First-principles data

Task: estimate the LDA result for TiAl3-type VPt3 (NSP calculation) (remark: doubtful: it includes the strain energy of another functional's geometry).
Answer: energy relative to the ferromagnetic start -1.32 meV per V atom